{"formula": "CaAgF4", "sg": "I4/mcm", "xc": "r2SCAN", "specific isochoric heat capacity c_v at T = 298 K [J/(g K)]": 0.588}
{"formula": "BaMnO3", "sg": "P63cm", "xc": "r2SCAN+U", "specific isochoric heat capacity c_v at T = 298 K [J/(g K)]": 0.402}
{"formula": "tetragonal MnRb2F5", "sg": "P4/mmm", "xc": "r2SCAN+U", "specific isochoric heat capacity c_v at T = 298 K [J/(g K)]": 0.548}
{"formula": "Cd2ZnTe3", "sg": "Cc", "xc": "r2SCAN+rVV10", "specific isochoric heat capacity c_v at T = 298 K [J/(g K)]": 0.216}